## Fe3Si5Sm2 (space group P4/mnc)
r2SCAN results
G: 98.3 GPa
E: 233 GPa
Poisson coefficient: 0.19
ρ: 6.65 g/cm³
K: 123 GPa
A_U: 0.16

## OZn (space group F-43m)
r2SCAN+rVV10 results
G: 39 GPa
E: 108 GPa
measured: OZn (wurtzite, P63mc): shear modulus = 45.55 GPa (single crystal, 293 K, Hill average from single-crystal constants, ultrasonic pulse), Young's modulus = 124 GPa

## CaN3Ti2 (space group P-3m1)
r2SCAN results
G: 166 GPa
E: 398 GPa

## Ga2Hf3Ir2NiZn (space group Amm2)
r2SCAN results
G: 70.7 GPa
E: 187 GPa
Poisson coefficient: 0.32
ρ: 13.5 g/cm³
K: 173 GPa
A_U: 1.4